Computed values

[r²SCAN] Pd3La2Si in Fmmm: V/N = 22.6 Å3/atom
[HSE06] amorphous Ga2O3, In on Ga's site (remark: this method missed its lab check; a learned potential made the glass; only 2 of 6 sites gave a value): 1σ site-to-site variation in the vertical trap level above EV, charge state change -1 to -2 = 0.06 eV
[r²SCAN] AuCsO2 in Cmcm: 5p-projected electron count per Cs site in the occupied bands = 5.9, occupied Cs 5p band center relative to the valence band maximum = -7.75 eV, 5d-projected electron count per Au site in the occupied bands = 8.8, occupied Au 5d band center relative to the valence band maximum = -4.16 eV, 2p-projected electron count per O site in the occupied bands = 5.0, occupied O 2p band center relative to the valence band maximum = -2.88 eV
[r2SCAN+rVV10] Y3La4CaTe8 in R-3m: dip position in the reflection spectrum = 500 nm, reflectivity at the dip wavelength = 10 %
[SevenNet-0+D3(BJ) (machine-learned potential)] PbBrI in R-3m, at 1 GPa: lowest Γ-point phonon frequency excluding acoustic modes (imaginary reported as negative) = 18.76 1/cm
[LDA] W2Al2S3O5 in P1: theoretical VBM–CBM gap = 0.00 eV
[r2SCAN+rVV10] Rh2ZnSiS6 in P-31c: theoretical VBM–CBM gap = 1.43 eV
[rVV10] PtSnS3Se in Cm, ultrathin sheet, 3 layers (remark: doubtful): surface IP = 6.31 eV
[r²SCAN] Er2Ni2Ga in Immm: Er 5d projected DOS at the Fermi level (states/eV per Er atom) = 0.46, Ni 3d projected DOS at the Fermi level (states/eV per Ni atom) = 0.45, Ga 4s projected DOS at the Fermi level (states/eV per Ga atom) = 0.021, Ga 4p projected DOS at the Fermi level (states/eV per Ga atom) = 0.61
[r2SCAN-L] Mo4W5Ta in P4/mmm, -1.5% biaxial strain in the (001) plane: reflectivity at 589 nm = 58.19 %, index of refraction at 589 nm = 3.662, imaginary refractive index (589 nm) = 3.647, index of refraction at 193 nm = 1.073, imaginary refractive index (193 nm) = 3.256
[PBEsol] In4AlPSb4 in I-4m2: bulk modulus = 48 GPa
[r²SCAN] La2GaAl5 in Amm2, (010) surface, 6.6 Å film: average nearest-neighbor distance = 2.810 Å, vertical distance between the film's topmost and bottommost nuclei = 5.914 Å, shortest interatomic distance = 2.684 Å
[HSE06] CH8AsN3O4 in P21/c: theoretical Eg^dir = 5.76 eV, theoretical band gap in the presence of spin-orbit coupling = 5.74 eV
[r²SCAN] PdAuGa4 in P4/mmm: bulk modulus = 95 GPa
[HSE06] Hg2PdCs2Cl8 in C2/m: theoretical VBM–CBM gap = 3.41 eV
[r2SCAN+rVV10] RuLiBr6 in C2/m: abs(CQ) for Ru = 31.7 MHz, highest-frequency Ru NQR line = 9.01 MHz
[r2SCAN+D3(BJ)] In2Ga4Te3S3, Bi substituting for Te (next to 3 Ga) in a sheet, 1 in 9: theoretical largest energy gap near the Fermi level = 1.242 eV, theoretical E_LUMO − E_HOMO = 0.000 eV
[r²SCAN] ZnTi4C2As in P-6m2: average Ti Bader charge = 1.54 e, average Zn Bader charge = -0.90 e, average C Bader charge = -2.06 e, average As Bader charge = -1.13 e
[HSE06] Co3YO6 in P21/c: theoretical VBM–CBM gap = 3.50 eV
[r2SCAN with HSE06 band edges] pyrochlore lutetium stannate, N at the O position, site 48f at 0.41 0.12 0.12: ZPL position for electron capture by a center of charge 0 = 2.44 eV, Franck–Condon shift for electron capture at charge 0 = 1.23 eV, average phonon energy for electron capture in charge state 0 = 49 meV, Huang–Rhys factor S (lower bound, electron capture, q = 0) = 25.2, classical electron capture barrier ΔEb (initial charge 0) = 0.30 eV, free-to-bound emission peak (radiative electron capture, initial q = 0) = 1.21 eV
[r2SCAN+rVV10] AlGaMgTeSe3 in P1: 44 component of the elastic stiffness tensor in Voigt notation = 31.3 GPa, 55 component of the elastic stiffness tensor in Voigt notation = 31.6 GPa, 66 component of the elastic stiffness tensor in Voigt notation = 25.6 GPa, 14 component of the elastic stiffness tensor in Voigt notation = 1.2 GPa, 15 component of the elastic stiffness tensor in Voigt notation = -3.4 GPa, 16 component of the elastic stiffness tensor in Voigt notation = 3.2 GPa
[r2SCAN+SOC] CaAs3 in P-1, positive charge carriers (holes) (remark: The undoped crystal's own electrons and holes change the coefficient by 10 μV/K or more up to 10¹⁹ per cm³ at 300 K, up to 10²⁰ at 600 K and up to 10²⁰ at 900 K, and the second set's often at heavier doping and lower temperature too. Those values, of which some even have their sign reversed, hang on the overlap, and on giving electrons and holes the same relaxation time. r2SCAN can close a real gap): 900 K Seebeck coefficient when doped to 1e+18 carriers per cubic centimeter = -18 uV/K, 900 K Seebeck coefficient when doped to 1e+19 carriers per cubic centimeter = -7 uV/K, 900 K Seebeck coefficient when doped to 1e+20 carriers per cubic centimeter = 83 uV/K, 900 K Seebeck coefficient when doped to 1e+21 carriers per cubic centimeter = 83 uV/K
[r2SCAN+rVV10] CuPd(110) on PbF2(111) (fluorite structure) (remark: this method failed a lab check: a work of adhesion's change between two substrates): separation work = 0.81 J/m², work of adhesion Wad (at most 2γ_metal) = 0.81 J/m², contact angle (CA) = 126 deg
[r2SCAN+rVV10] TlFr4Br5 in I4: minimum Tl–Br interatomic distance = 3.12 Å, minimum Fr–Br interatomic distance = 3.60 Å